Simulation summary

With PBEsol, we obtain for Mg2Pb (Fm-3m) a volume of the unit cell of 317.0 Å³ and a number of atoms in the cell of 12. With r2SCAN+rVV10, we obtain for KTaN2 (Pna2_1) a volume of the unit cell (16 atoms) of 291.2 Å³. With SCAN+rVV10, we obtain for VMoAs2 (P-3m1) a volume of the unit cell (Z = 1) of 60.54 Å³. Calculations on orthorhombic zinc silicon nitride with MACE-MPA-0+D3(BJ) (machine-learned potential) yield a volume of the unit cell (16 atoms) of 166.3 Å³. With PBEsol, we obtain for Cs3AgAuI (C2/c) a volume of the unit cell (Z = 4) of 1224 Å³. Calculations on NiAgIn4 (I422) with PBE yield a volume of the unit cell of 252.5 Å³ and a number of atoms in the cell of 12. With PBEsol, we obtain for Sr2Pd4ZnPb3 (P-4m2) a volume of the unit cell of 232.7 Å³, a number of atoms in the cell of 10 and a volume per atom of 23.27 Å³. Calculations on rubidium lead iodide (Pnma) with r2SCAN+rVV10 yield a volume of the unit cell (20 atoms) of 846.8 Å³.